Simulation summary

At the r2SCAN level, IrNi2Sr2 (Immm, No. 71) shows a CIELAB lightness L* of 75, a CIE 1976 a* coordinate of 1, a b* value of 1 and a CIELAB chroma C* of 2. At the r2SCAN+rVV10 level, Au2Bi2Ca3 (Cmmm, No. 65) shows a CIELAB lightness L* of 77, a CIE 1976 a* coordinate of 0.00, a b* value of 12 and a CIELAB chroma C* of 12. At the r2SCAN+rVV10 level, HfInTe2 (R3m, No. 160) shows a CIELAB lightness L* of 66, a CIE 1976 a* coordinate of 7, a b* value of 1 and a CIELAB chroma C* of 7. At the r2SCAN level, Au2Bi2Pd (C2/m, No. 12) shows a CIELAB lightness L* of 85, a CIE 1976 a* coordinate of 0.00, a b* value of 4 and a CIELAB chroma C* of 4. According to r2SCAN, Ga4TaZn2 (I4/mmm, No. 139) has a CIELAB lightness L* of 73, a CIE 1976 a* coordinate of -5, a b* value of -5 and a CIELAB chroma C* of 7. At the r2SCAN level, Hf6Si2B (P-62m) shows a CIELAB lightness L* of 80, a CIE 1976 a* coordinate of -4, a b* value of 8 and a CIELAB chroma C* of 9. According to r2SCAN, AgSc2Y (Immm, No. 71) has a CIELAB lightness L* of 77, a CIE 1976 a* coordinate of -2, a b* value of 5 and a CIELAB chroma C* of 5. According to r2SCAN, Ca5Sn2 (Cccm, No. 66) has a CIELAB lightness L* of 77, a CIE 1976 a* coordinate of 0.00, a b* value of 3 and a CIELAB chroma C* of 3. According to r2SCAN, AlLa2Pd (P4/mmm, No. 123) has a CIELAB lightness L* of 81, a CIE 1976 a* coordinate of 2, a b* value of 5 and a CIELAB chroma C* of 5. At the r2SCAN level, Ba2Mg6Sn3 (P-62m, No. 189) shows a CIELAB lightness L* of 78, a CIE 1976 a* coordinate of -2, a b* value of -1 and a CIELAB chroma C* of 2. At the r2SCAN level, Sc3Ir5Si2 (P4/mbm) shows a CIELAB lightness L* of 76, a CIE 1976 a* coordinate of 9, a b* value of 5 and a CIELAB chroma C* of 10. At the r2SCAN+rVV10 level, La4PS2Si (P2/m, No. 10) shows a CIELAB lightness L* of 58, a CIE 1976 a* coordinate of 2, a b* value of -4 and a CIELAB chroma C* of 5. At the r2SCAN level, Ca2YAu (P4mm) shows a CIELAB lightness L* of 83, a CIE 1976 a* coordinate of 4, a b* value of 8 and a CIELAB chroma C* of 9. According to r2SCAN, Ag5Al5La2 (Pmmm, No. 47) has a CIELAB lightness L* of 80, a CIE 1976 a* coordinate of 0.00, a b* value of 0.00 and a CIELAB chroma C* of 0.00. According to r2SCAN, In4Pd3Pt2 (C2/m, No. 12) has a CIELAB lightness L* of 75, a CIE 1976 a* coordinate of 5, a b* value of 5 and a CIELAB chroma C* of 7. According to r2SCAN, Ni4P3Sr (P4/mmm, No. 123) has a CIELAB lightness L* of 78, a CIE 1976 a* coordinate of 2, a b* value of 20 and a CIELAB chroma C* of 21. At the r2SCAN+rVV10 level, AgSbSn2 (R-3m, No. 166) shows a CIELAB lightness L* of 92, a CIE 1976 a* coordinate of 0.00, a b* value of -1 and a CIELAB chroma C* of 1. According to r2SCAN, GeNdTi (P4/nmm, No. 129) has a CIELAB lightness L* of 74, a CIE 1976 a* coordinate of -3, a b* value of 3 and a CIELAB chroma C* of 4. At the r2SCAN level, MoNb (Cmmm, No. 65) shows a CIELAB lightness L* of 83, a CIE 1976 a* coordinate of 0.00, a b* value of 1 and a CIELAB chroma C* of 1. At the r2SCAN level, NPdTi6 (P-1, No. 2) shows a CIELAB lightness L* of 79, a CIE 1976 a* coordinate of 1, a b* value of 3 and a CIELAB chroma C* of 3. At the r2SCAN+rVV10 level, BiGaMg (Pnma, No. 62) shows a CIELAB lightness L* of 84, a CIE 1976 a* coordinate of 1, a b* value of 4 and a CIELAB chroma C* of 4. At the r2SCAN level, Ge3Ir4Sr2Zr (P-4m2, No. 115) shows a CIELAB lightness L* of 70, a CIE 1976 a* coordinate of 8, a b* value of -4 and a CIELAB chroma C* of 9. At the r2SCAN level, Ag6In4Sr (P-6, No. 174) shows a CIELAB lightness L* of 85, a CIE 1976 a* coordinate of 8, a b* value of 2 and a CIELAB chroma C* of 8. According to r2SCAN, Ga4GeSr2Zn3 (P-4m2, No. 115) has a CIELAB lightness L* of 80, a CIE 1976 a* coordinate of 2, a b* value of 0.00 and a CIELAB chroma C* of 2.